Calculated properties

Crystal, Space group, Case, Functional, Remark, Defect formation energy at mid-gap [eV]
Sr2Bi2O7, Imma, "point defect Sn_Bi, Wyckoff position 4d (0.25, 0.25, 0.75), chemical potentials set by the host's decomposition products", r2SCAN with HSE06 band edges, -, 1.43
Ge2ON2, Cmc2_1, "point defect V_N, μ_i fixed by the host's decomposition phases", r2SCAN with HSE06 band edges, further charges may be stable, 2.43
B-Ta2O5, C2/c, "In on Ta's site, in the growth that favours it most", r2SCAN with HSE06 band edges, further charges may be stable, 1.59
La2SiO5, P2_1/c, "point defect V_Si, at the defect's most favorable μ limit", r2SCAN with HSE06 band edges, further charges may be stable, 1.21
AgScS2, P-3m1, "point defect F_S, at the defect's most favorable μ limit", r2SCAN with HSE06 band edges, -, 1.09
Sc2Se2S, C2/m, "point defect Mg_Sc, Wyckoff position 2d (0, 0.5, 0.5), growth conditions most favorable for the defect", r2SCAN with HSE06 band edges, -, 0.31
Ba2ZnSi2O7, C2/c, "K on Ba's site, in the growth that favours it most", r2SCAN with HSE06 band edges, further charges may be stable, -0.11
BaP8, P-1, "point defect As_P, most favourable growth environment for this defect, position 2i, (x, y, z) = (0.1, 0.38, 0.67)", r2SCAN with HSE06 band edges, -, 0.06
scheelite-type DyNbO4, -, "point defect H_i, at the defect's most favorable μ limit", r2SCAN with HSE06 band edges, -, 0.94
LaY7O12, C2/c, "point defect V_O, Wyckoff site 8f, x = 0.13, y = 0.36, z = 0.03, optimal growth conditions for forming this defect", r2SCAN with HSE06 band edges, -, -0.83
TmMoO4F, C2/m, "point defect O_i, at the defect's most favorable μ limit", r2SCAN with HSE06 band edges, further charges may be stable, 2.42
SrCa2P2, P-3m1, "point defect V_Ca, at the defect's most favorable μ limit", r2SCAN+rVV10 with HSE06 band edges, -, 1.90
Sr6YAl(BO3)6, R-3, "point defect Be_B, at the defect's most favorable μ limit", r2SCAN with HSE06 band edges, -, 0.15
LiInMo3O8, P3m1, "point defect Li_In, at the defect's most favorable μ limit", r2SCAN with HSE06 band edges, further charges may be stable, 1.69
BaZn2O3, Immm, "point defect Fe_Zn, at the defect's most favorable μ limit", r2SCAN with HSE06 band edges, -, -0.29
AgDy3GeS7, P63, "Dy antisite on the Ag site, in the growth limit that most favours this defect", r2SCAN with HSE06 band edges, further charges may be stable, 1.86
CsAsSe2, Pbca, "point defect Se_i, at the defect's most favorable μ limit", r2SCAN+rVV10 with HSE06 band edges, further charges may be stable, 0.79
CsErZnSe3, Cmcm, "point defect Mg_Er, at the defect's most favorable μ limit", r2SCAN+rVV10 with HSE06 band edges, further charges may be stable, -0.34
GaAl3As4, P-43m, "point defect Ga_Al, at the defect's most favorable μ limit", r2SCAN with HSE06 band edges, -, 0.00
CaLaAgTe3, P2_1/m, "point defect V_Ag, at the defect's most favorable μ limit", r2SCAN+rVV10 with HSE06 band edges, -, 0.52
LaMg3Bi3, R-3, "Te on Bi's site, in the growth that favours it most", r2SCAN+rVV10 with HSE06 band edges, further charges may be stable, 0.36
HgCd2Te3, Cmc2_1, "point defect In_Cd, at the defect's most favorable μ limit", r2SCAN+rVV10 with HSE06 band edges, -, 0.01
Tm6UO12, R-3, "point defect U_Tm, at the defect's most favorable μ limit", r2SCAN with HSE06 band edges, further charges may be stable, -2.20
Ca2Hf7O16, R-3, "point defect Hf_Ca, at the defect's most favorable μ limit", r2SCAN with HSE06 band edges, -, -1.21